Rb3TlCe3Se8 in No. 166; r2SCAN+rVV10; nearest neighbours (Ce–Se) 2.91 Å; nearest neighbours (Tl–Se) 2.95 Å; nearest neighbours (Rb–Se) 3.43 Å
KCdCrF6 in No. 163; r2SCAN+U; nearest neighbours (Cr–F) 1.92 Å; nearest neighbours (Cd–F) 2.24 Å; nearest neighbours (K–F) 2.66 Å
ordered Zr0.75Ti0.25Mn2 in No. 1; r2SCAN; nearest neighbours (Mn–Mn) 2.50 Å; nearest neighbours (Ti–Mn) 2.88 Å; nearest neighbours (Zr–Mn) 2.89 Å
BaLaZn4 in No. 191; r2SCAN; nearest neighbours (Zn–Zn) 2.72 Å; nearest neighbours (La–Zn) 3.13 Å; nearest neighbours (Ba–Zn) 3.64 Å
Pu7AsCl12 in No. 148; r2SCAN+U; nearest neighbours (Pu–Cl) 2.85 Å; nearest neighbours (Pu–As) 2.94 Å
MnGa2Br6Cl2 in No. 12; r2SCAN+U+rVV10; nearest neighbours (Ga–Cl) 2.14 Å; nearest neighbours (Ga–Br) 2.34 Å; nearest neighbours (Mn–Br) 2.68 Å
C10H8I2N2O2Pb in No. 15; r2SCAN+rVV10; nearest neighbours (H–C) 1.08 Å; nearest neighbours (N–O) 1.31 Å; nearest neighbours (N–C) 1.35 Å; nearest neighbours (Pb–O) 2.38 Å; nearest neighbours (H–I) 3.10 Å
NbTe2 in R-3m; r2SCAN+rVV10; nearest neighbours (Nb–Te) 2.80 Å
Rb4Pu3O10 in No. 14; r2SCAN+U; nearest neighbours (Pu–O) 1.90 Å; nearest neighbours (Rb–O) 2.92 Å
Ta7Mn6 in No. 166; r2SCAN; nearest neighbours (Mn–Mn) 2.44 Å; nearest neighbours (Ta–Ta) 2.58 Å; nearest neighbours (Ta–Mn) 2.60 Å
BaCa2Ga2 in No. 12; r2SCAN; nearest neighbours (Ga–Ga) 2.66 Å; nearest neighbours (Ca–Ga) 3.06 Å; nearest neighbours (Ba–Ga) 3.64 Å
ZrCu3 in No. 225; r2SCAN; nearest neighbours (Cu–Cu) 2.64 Å; nearest neighbours (Zr–Cu) 2.64 Å
La8Cu3O16 in No. 2; r2SCAN; nearest neighbours (Cu–O) 1.80 Å; nearest neighbours (La–O) 2.35 Å
Pd7SnSb2 in No. 139; r2SCAN; nearest neighbours (Pd–Sb) 2.66 Å; nearest neighbours (Pd–Pd) 2.83 Å; nearest neighbours (Pd–Sn) 2.83 Å
NaMn2AsO6 in No. 146; r2SCAN+U; nearest neighbours (As–O) 1.84 Å; nearest neighbours (Mn–O) 1.89 Å; nearest neighbours (Na–O) 2.19 Å
CaPtAu3 in No. 63; r2SCAN; nearest neighbours (Au–Au) 2.71 Å; nearest neighbours (Pt–Pt) 2.73 Å; nearest neighbours (Ca–Au) 3.01 Å
ErPS in No. 62; r2SCAN; nearest neighbours (P–P) 2.24 Å; nearest neighbours (Er–S) 2.71 Å
Ba4GdIr3O12 in No. 12; r2SCAN; nearest neighbours (Ir–O) 1.93 Å; nearest neighbours (Gd–O) 2.23 Å; nearest neighbours (Ba–O) 2.78 Å
Ca2LaPaN4 in No. 10; r2SCAN; nearest neighbours (Pa–N) 2.25 Å; nearest neighbours (La–N) 2.54 Å; nearest neighbours (Ca–N) 2.55 Å
La2NiAu3 in No. 25; r2SCAN; nearest neighbours (Ni–Au) 2.52 Å; nearest neighbours (Au–Au) 2.75 Å; nearest neighbours (La–Ni) 2.92 Å; nearest neighbours (La–Au) 3.05 Å
Ti6C5 in No. 12; r2SCAN; nearest neighbours (Ti–C) 2.06 Å
La2Ni4AlSi3 in No. 115; r2SCAN; nearest neighbours (Ni–Si) 2.36 Å; nearest neighbours (Ni–Al) 2.42 Å; nearest neighbours (La–Ni) 3.12 Å
Fe3Pa(BO3)4 in No. 1; r2SCAN+U; nearest neighbours (B–O) 1.35 Å; nearest neighbours (Fe–O) 1.98 Å; nearest neighbours (Pa–O) 2.17 Å
MgMnIr2 in No. 123; r2SCAN; nearest neighbours (Mn–Ir) 2.60 Å; nearest neighbours (Mg–Ir) 2.69 Å
Y2Pt4Al3Ge in P-4m2; r2SCAN; nearest neighbours (Pt–Al) 2.43 Å; nearest neighbours (Pt–Ge) 2.53 Å; nearest neighbours (Y–Pt) 3.14 Å
PdPt3S8 in No. 166; r2SCAN+rVV10; nearest neighbours (Pt–S) 2.38 Å; nearest neighbours (Pd–S) 2.39 Å
LiCo6Ge6 in P6/mmm; r2SCAN; nearest neighbours (Co–Ge) 2.38 Å; nearest neighbours (Li–Ge) 2.50 Å
Mg2SiO4 in No. 164; r2SCAN; nearest neighbours (Si–O) 1.61 Å; nearest neighbours (Mg–O) 2.05 Å
Sn7Te10 in R-3m; r2SCAN+rVV10; nearest neighbours (Sn–Te) 2.96 Å
RhSbS4 in No. 12; r2SCAN+rVV10; nearest neighbours (Rh–S) 2.37 Å; nearest neighbours (Sb–S) 2.49 Å
Sr2Ta2O7 in No. 36; r2SCAN; nearest neighbours (Ta–O) 1.86 Å; nearest neighbours (Sr–O) 2.48 Å
C14H8Cu2N6O in No. 15; r2SCAN+rVV10; nearest neighbours (C–H) 1.08 Å; nearest neighbours (C–N) 1.17 Å; nearest neighbours (C–O) 1.35 Å; nearest neighbours (Cu–C) 1.85 Å